With PBEsol, with HSE06's band energies, we obtain for AgAl3As2Se2 (space group P-4m2) an acoustic phonons' share of the electrons' resistance, to the nearest 5% of 0.00 %, a momentum relaxation time of electrons of 95 fs, an electron mobility from full matrix elements, along the best axis of 940 cm²/(V s), a size of the Seebeck coefficient with 10¹⁸ electrons per cm³, by that model of 230 μV/K, an electrons' density-of-states mass on HSE06's bands of 0.17 mₑ and an acoustic phonons' share of the holes' resistance, to the nearest 5% of 5 %.